Calculated properties

Sr4N2FBr in R-3m by GGA-PBEsol → average electron effective mass 0.31 m₀
Rh$_{2}$Ta in Cmcm, no. 63, (001) surface, 5.8 Å slab by r²SCAN → mean nearest-neighbour distance 2.604 angstrom, height difference between the highest and lowest nuclei in the film 4.012 angstrom, shortest interatomic contact 2.576 angstrom
Al$_{2}$ZnSeS$_{3}$ in P1, no. 1, (001) surface, terminated by a half-occupied layer of Al, with Se beneath, from the bulk band edges by r²SCAN → surface electron affinity (EA) 3.51 eV
HfZrO$_{4}$ (HZO) in P2$_{1}$, no. 4, (102) surface by r²SCAN → surface energy per unit area 1.50 J/m2
calcite CaCO3 in R-3c, holes by r2SCAN with spin–orbit coupling → S (300 K, doping 1e+18 cm⁻³) 760 uV/K, S (300 K, doping 1e+19 cm⁻³) 562 uV/K, S (300 K, doping 1e+20 cm⁻³) 365 uV/K, S (300 K, doping 1e+21 cm⁻³) 176 uV/K
Cd3MgS2Te2 in R3m by GGA-PBEsol → G$_{Hill}$ 14.52 GPa, Hill-averaged Young's modulus 39.51 GPa, second-order elastic constant C$_{11}$ 70.27 GPa, second-order elastic constant C$_{12}$ 36.57 GPa, second-order elastic constant C$_{13}$ 33.23 GPa, second-order elastic constant C$_{33}$ 78.06 GPa
Mg$_{4}$Ta$_{2}$O$_{9}$(0001) grown on rhombohedral gallium oxide (0001) by r2SCAN+rVV10 with HSE06 band edges → valence band lineup (Mg$_{4}$Ta$_{2}$O$_{9}$ measured from Ga$_{2}$O$_{3}$) -0.64 eV, conduction band lineup (Mg$_{4}$Ta$_{2}$O$_{9}$ measured from Ga$_{2}$O$_{3}$) 0.62 eV
Pt$_{6}$Pd$_{5}$Rh in Immm, no. 71 by r2SCAN with spin–orbit coupling → magnetocrystalline anisotropy energy per unit volume 4.42 MJ/m³, MCA energy 5.0 meV per magnetic atom, μ₀H_K 33 T, κ (magnetic hardness) 6.99, theoretical maximum energy product 23 kJ/m³, net spin magnetization 0.34 T
ScAgSrTe$_{3}$ in Cmcm, no. 63 by r2SCAN+rVV10 → energy above the convex hull 36 meV/atom, cohesive energy of the solid 4.09 eV/atom, ρ 5.99 g cm⁻³, formation energy per atom including spin-orbit coupling -1.273 eV/atom
Cs2NaScH6 in Fm-3m, neutral H vacancy, 40-atom cell, from the pure elements by HSE → ΔE$_{f}$ 1.26 eV
Ni$_{3}$Co in R$\bar{3}$m, no. 166 by r²SCAN → fractional change in magnetic moment per fractional change in volume 0.67, hydrostatic bulk modulus 220 GPa
PtCo$_{3}$N in Pm$\bar{3}$m, no. 221, under biaxial strain of +2% in the (001) plane, other dimensions fixed by HSE (remark: without LO-TO splitting) → highest-frequency Γ mode without LO–TO splitting 679 1/cm
ScCuCaSeS$_{2}$ in Cmcm, no. 63, p-type conduction by r2SCAN with spin–orbit coupling (remark: The undoped crystal's own electrons and holes change the coefficient by 10 μV/K or more up to 10¹⁸ per cm³ at 900 K, and the second set's often at heavier doping and lower temperature too. Those values hang on the gap, and on giving electrons and holes the same relaxation time. r2SCAN usually makes a gap too narrow. HSE06 gives these bands a gap of 1.64 eV) → maximum PF/τ at 300 K with a Seebeck coefficient of at least 100 μV/K in magnitude 11 ×10¹⁰ W/(m K² s)
AgNbP$_{2}$O$_{8}$ in C2/m, no. 12, point defect W$_{Nb}$ by r2SCAN with HSE06 band edges → number of unpaired electrons per defect of charge +1 0.00, number of unpaired electrons per defect of charge 0 1, number of unpaired electrons per defect of charge -1 2
K2Au2P2Se6 in C2/m, electrons by HSE06 with spin–orbit coupling → S (300 K, doping 1e+18 cm⁻³) -426 uV/K, S (300 K, doping 1e+19 cm⁻³) -234 uV/K, S (300 K, doping 1e+20 cm⁻³) -85 uV/K, S (300 K, doping 1e+21 cm⁻³) -25 uV/K
NiBiTeO$_{6}$ in P$\bar{3}$1c, no. 163 by r2SCAN+U → ω$_{p}$ 1.02 eV, rms Fermi velocity ⟨v_F²⟩^(1/2) 1.51 ×10⁵ m/s, ρ$_{0}$ × λ 79.9 ×10⁻¹⁶ Ω m², lowest free-carrier plasma energy 0.92 eV, maximum plasma frequency 1.19 eV, ρλ product along the best axis 57.1 ×10⁻¹⁶ Ω m²